According to r2SCAN meta-GGA, KBrO₃ (No. 160) has a largest squared coupling factor of the longitudinal thickness mode of 39.8 %, a maximum longitudinal piezoelectric coefficient d_33 of 44.7 pC/N, a highest longitudinal piezoelectric stress constant of 0.87 C/m2, a largest thin-film transverse piezoelectric coefficient e31,f of 0.28 C/m2, a maximum piezoelectric voltage constant g_33 of 535.9 mV m/N and a maximum piezoelectric energy-harvesting FOM (e31,f)²/(ε_0ε_r) of 0.9 GPa.